Computed values

La2Ru5Ga9 (I4/mmm) / DFT (r2SCAN) / bulk modulus K 140 GPa
Ca$_{4}$P$_{6}$O$_{19}$ (P$\bar{1}$) / hybrid DFT (HSE06) / optical permittivity ε$_{opt}$ 2.52 / index of refraction 1.59 / optical anisotropy Δn 0.014 / reflectance in the transparent region below the gap 0.051 / clamped-ion polarisability 29.9 Å³ per formula unit
Ag$_{4}$Ru$_{6}$O$_{19}$ (I23) / DFT (r2SCAN) / plasma frequency 1.09 eV / Fermi-surface rms average of v$_{F}$ 1.12 ×10⁵ m/s / ρλ 50.2 ×10⁻¹⁶ Ω m² / spin polarisation of the current -12 %
Dion–Jacobson perovskite RbSr$_{2}$Nb$_{3}$O$_{10}$ / DFT (r2SCAN) (remark: has imaginary modes; without LO-TO splitting) / ω$_{max}$(Γ) 946 1/cm
ZrSi$_{2}$O$_{6}$ (C2/c), F$_{\mathrm{O}}$ center, Wyckoff position 8f (0.14, 0.26, 0.21), at the chemical potential limit most favorable to the defect / r2SCAN with HSE06 band edges (remark: further charges may be stable) / formation energy E$_{f}$ of the defect with charge +1 for a Fermi level at the top of the valence band -3.65 eV / formation energy E$_{f}$ of the defect with charge 0 for a Fermi level at the top of the valence band 0.97 eV / formation energy E$_{f}$ of the defect with charge -1 for a Fermi level at the top of the valence band 7.32 eV
CuGaS2 (Pmn21) / DFT (r2SCAN) / first moment of the normalized phonon density of states 209 1/cm / Debye temperature from the mean lattice vibrational frequency 401 K / width of the largest phonon bandgap 72 1/cm / E$_{ZPE}$ 38.9 meV per atom / specific isochoric heat capacity c$_{v}$ at T = 298 K 0.456 J g⁻¹ K⁻¹ [experimental value: CuGaS2 (I-42d): Debye temperature = 356 K (limit T to 0 K)]
CsGdS$_{2}$ (R$\bar{3}$m) / HSE12s / max. atomic spin moment m$_{s}$ 7.034 Bohr magnetons
Bi$_{2}$In$_{2}$Se$_{5}$ (P$\bar{3}$m1) / r2SCAN + SOC (remark: The undoped crystal's own electrons and holes change the coefficient by 10 μV/K or more up to 10²⁰ per cm³ at 300 K, up to 10²¹ at 600 K and up to 10²¹ at 900 K, and the second set's often at heavier doping and lower temperature too. Those values, of which some even have their sign reversed, hang on the overlap, and on giving electrons and holes the same relaxation time. r2SCAN can close a real gap. HSE06 gives these bands no gap) / intrinsic Seebeck coefficient along the a axis at 300 K 11 μV K⁻¹ / intrinsic Seebeck coefficient along the a axis at 600 K 12 μV K⁻¹ / intrinsic Seebeck coefficient along the a axis at 900 K 8 μV K⁻¹ / intrinsic Seebeck coefficient along the c axis at 600 K -39 μV K⁻¹ / intrinsic Seebeck coefficient along the c axis at 900 K -54 μV K⁻¹